Computed values

crystal & symmetry & functional & result \\
\hline
Zn2SnHfO6 & R3 & vdW-DF & unit cell volume (hexagonal axes) 369.3 Å³; number of atoms in the cell 30 \\
ThRhC$_{2}$ & Amm2, no. 38 & GGA-PBEsol & unit cell volume (8 atoms) 112.9 Å³ \\
ZrTa2NbN4 & P3m1 & GGA-PBE & unit cell volume (8 atoms) 109.1 Å³ \\
TiPtSi & P2$_{1}$/m, no. 11 & r²SCAN & unit cell volume (18 atoms) 266.2 Å³; volume per atom 14.79 Å³ \\
TaAsSe & Immm, no. 71 & r2SCAN+SOC & unit cell volume (Z = 4) 227.3 Å³ \\
Ti2VSiP5 & P21/m & r2SCAN+rVV10 & unit cell volume 248.8 Å³; number of atoms in the cell 18 \\
MgAl$_{2}$SiAs$_{4}$ & Cmcm, no. 63 & r²SCAN & unit cell volume 773.1 Å³; number of atoms in the cell 32 \\
Hg$_{8}$Cd$_{7}$PdO$_{16}$ & C2/m, no. 12 & HSE & unit cell volume 1053 Å³; number of formula units Z 2 \\